DFT results

BHg2LiSe4 (space group I-4) was studied in WC, where its volume of the unit cell (Z = 2) equals 364.0 Å³ and its volume per atom equals 22.75 Å³.
Nb2TaC3 (space group P-3m1) was studied in PET-OMAD-S (machine-learned potential), where its volume of the unit cell equals 66.02 Å³ and its number of formula units Z equals 1.